Simulation summary

Task: estimate the hybrid DFT (HSE06) result for Y3Sc3RhPbSi [P-6].
Answer: theoretical band-gap energy 0.0 eV

Q: What does r2SCAN+rVV10 give for SrSbSe2F [P4/nmm]?
A: The minimum Sr–F interatomic distance is 2.48 Å and the minimum Sb–Se interatomic distance is 2.52 Å.

Q: What does DFT (r2SCAN) give for a (110)-oriented Ti4O5 surface [I4/m] (TiO termination above TiO)?
A: The E_vac − E_F is 2.8 eV.

Task: estimate the DFT (r2SCAN) result for SrPd2InGa2 [P-3m1].
Answer: average volume per atom 21 Å³/atom